1. Sc2B3 in R-3m: r²SCAN formation enthalpy -0.80 eV per atom
2. orthorhombic LuTi$_{2}$Si in Cmcm: r²SCAN formation enthalpy -0.53 eV per atom
3. RbInTe2 in I4/mcm: HSEsol formation enthalpy -0.83 eV per atom
4. tetragonal Ti$_{2}$HfC$_{3}$ in I4/mmm: PET-OMAD-S (machine-learned potential) formation enthalpy -0.90 eV per atom